Hf₁₅SiO₃₂ (P1) by r2SCAN -> shortest Si–O bond length 1.66 angstrom, shortest Hf–O bond length 1.98 angstrom
Ba₃CuFe₂O₉ (P3̄m1) by r2SCAN+U -> shortest Fe–O bond length 1.92 angstrom, shortest Cu–O bond length 2.02 angstrom, shortest Ba–O bond length 2.78 angstrom
V₅Cr₅Ge₆ (Cm) by r2SCAN -> shortest Ge–Ge bond length 2.42 angstrom, shortest V–V bond length 2.42 angstrom, shortest V–Ge bond length 2.51 angstrom, shortest Cr–Ge bond length 2.55 angstrom, shortest V–Cr bond length 2.58 angstrom
C6H12N2O4Pd (P-1) by r2SCAN+rVV10 -> shortest N–H bond length 1.03 angstrom, shortest H–C bond length 1.09 angstrom, shortest C–O bond length 1.23 angstrom, shortest Pd–O bond length 2.03 angstrom
Mg₃Ir₈B₆ (Fmmm) by r2SCAN -> shortest Ir–B bond length 2.09 angstrom, shortest Mg–B bond length 2.92 angstrom, shortest Mg–Mg bond length 2.93 angstrom
CoNi₂Bi₂S₂ (C2/m) by r2SCAN -> shortest Co–S bond length 2.17 angstrom, shortest Ni–S bond length 2.17 angstrom, shortest Ni–Bi bond length 2.72 angstrom, shortest Co–Bi bond length 2.77 angstrom
Ca₂YScS₄ (P2/m) by r2SCAN -> shortest Sc–S bond length 2.68 angstrom, shortest Y–S bond length 2.74 angstrom, shortest Ca–S bond length 2.77 angstrom
CaFe₆Al₆ (Immm) by r2SCAN -> shortest Fe–Fe bond length 2.49 angstrom, shortest Fe–Al bond length 2.53 angstrom, shortest Ca–Al bond length 2.87 angstrom
CuZn₂Ta₂O₈ (C2/c) by r2SCAN+U -> shortest Ta–O bond length 1.85 angstrom, shortest Cu–O bond length 1.92 angstrom, shortest Zn–O bond length 1.95 angstrom
Sr₃La₃MgTe₈ (R3̄m) by r2SCAN+rVV10 -> shortest Mg–Te bond length 3.08 angstrom, shortest La–Te bond length 3.22 angstrom, shortest Sr–Te bond length 3.27 angstrom
Ba₂PdAsH (P2₁/m) by r2SCAN+rVV10 -> shortest Pd–H bond length 1.72 angstrom, shortest Ba–H bond length 2.69 angstrom, shortest Pd–As bond length 2.70 angstrom
BaSi₂S₅ (Fd3̄m) by r2SCAN+rVV10 -> shortest Si–S bond length 2.06 angstrom, shortest Ba–S bond length 3.21 angstrom